When tetragonal ZrCu2Al5 intermetallic [I4/mmm, #139] is calculated with DFT (r2SCAN) (remark: metallic, and in good metals electrons carry most of the heat), the K/G is 1.54, the longitudinal elastic wave velocity (vl) is 6.81 km/s, the transverse acoustic velocity is 4.01 km/s, the Debye sound velocity vD is 4.45 km/s, the θD is 537 K and the κ_min is 1.4 W/m·K.
When monoclinic BaAg2SiSe2S2 [C2, #5] is calculated with r2SCAN+rVV10 and r2SCAN (remark: signs depend on the cell's orientation), the piezoelectric constant e14 is 0.04 C/m², the piezoelectric constant e16 is -0.21 C/m², the piezoelectric constant e21 is -0.24 C/m², the piezoelectric constant e22 is -0.12 C/m², the piezoelectric constant e23 is -0.14 C/m² and the piezoelectric constant e25 is 0.02 C/m².
When orthorhombic Ni2Se (nickel selenide) [Cmcm, #63] is calculated with PBEsol+DMFT, the highest long-lived on-site d-electron moment in the paramagnetic (PM) phase is 0.169 μ_B, the maximum instantaneous local moment of a d shell is 1.038 μ_B and the m*/m_band is 1.580.
When hexagonal LiTl3Mo2O8 (lithium thallium molybdenum oxide) [P63mc, #186] is calculated with Meep, on r2SCAN with the gap of HSE06, the flat-lens zone efficiency η under 365 nm illumination is 76 %.
We ran DFT (r2SCAN) on rhombohedral BaPdCuSi (barium palladium copper silicide) [R3m, #160] and found that its plasma energy ħω_p is 5.03 eV, its root-mean-square Fermi velocity is 7.43 ×10⁵ m/s, its interconnect figure of merit ρλ is 16.0 ×10⁻¹⁶ Ω m², its minimum plasma frequency is 1.34 eV, its ωp,max is 6.08 eV and its resistivity × MFP along the best axis is 11.1 ×10⁻¹⁶ Ω m².
When orthorhombic Ag3Sb (silver antimonide) [Pmmn, #59] is calculated with DFT (r2SCAN), the Δa/a (%) per 1% ΔV/V is 0.24, the axial strain εb (%) at a volume strain of 1% is 0.32 and the % change in c per 1% change in cell volume is 0.44.
When PdSe2 on HfSe2 is calculated with r2SCAN+rVV10, the interlayer binding energy per unit area is 14.17 meV/Å^2, the interlayer spacing is 3.297 angstrom and the interfacial dipole shift is -0.032 eV.
When a BaGeO3(001) [P212121]/Ba2ZrO4(110) [I4/mmm] junction, coincidence cell 2 is calculated with r2SCAN+rVV10, the work of separation is 0.875 J/m^2, the shortest interatomic distance across the interface is 1.88 angstrom and the interface dipole (ID) is -1.24 eV.
We ran r2SCAN+rVV10 on orthorhombic NaH2Cl [Cmcm, #63] and found that its computed electronic band gap is 6.3 eV.
We ran DFT (r2SCAN) on KRhHF6 [P1] and found that its electron density-of-states effective mass is 19 m_e, its effective density of states in the conduction band at 300 K is 2.1e+21 cm⁻³, its spacing of the two lowest conduction bands in the spin channel of the CBM is 2.04 eV, its energy separation to the opposite-spin conduction band minimum is 1.73 eV, its hole density-of-states effective mass is 20 m_e and its Nv at 300 K is 2.3e+21 cm⁻³.
When the (111) surface of Mn2WF7 [C2] is calculated with r2SCAN+U, the E_surf is 0.5 J/m^2.
We ran HSE06+SOC on rhombohedral MgSnTe2 (magnesium tin telluride) [R-3m, #166] and found that its S (undoped, τ ∝ 1/DOS, 300 K) is 3 μV/K, its S (undoped, τ ∝ 1/DOS, 600 K) is 20 μV/K and its S (undoped, τ ∝ 1/DOS, 900 K) is 23 μV/K.